Calculated properties

The (101) surface of SrSc2Se4 [Pnma] (ending in Se over ScSe, Se and Se and, on the other side, ending in Se over ScSe) was studied in r2SCAN+rVV10, where its mean surface energy γ equals 0.81 J/m² and its average isotropic surface stress (positive = tensile) equals 0.6 N/m.

Within r2SCAN+rVV10, perovskite UBaS$_3$(010) surface (outermost layer S, subsurface U and, on the other side, outermost layer BaS, subsurface S) is found to have a mean surface energy γ of 0.70 J/m².